Calculated properties

formula	symmetry	theory	isochoric heat capacity (50 K) [J/(mol K)]	isochoric heat capacity (100 K) [J/(mol K)]	isochoric heat capacity (200 K) [J/(mol K)]	isochoric heat capacity (298 K) [J/(mol K)]	isochoric heat capacity (600 K) [J/(mol K)]	isochoric heat capacity (1000 K) [J/(mol K)]
VNiP	Pnma, orthorhombic	r²SCAN	7.2	29.4	55.5	64.8	72.0	73.8
MnVP2O7	C2, monoclinic	r2SCAN+U	26	74	141	180	238	258
VO(AsO4)	P21/c	r2SCAN+rVV10	16.8	47.6	93.8	121.1	155.4	166.6
BaPtTeO6	P312, trigonal	r²SCAN	34.2	72.0	130.5	167.4	206.1	217.8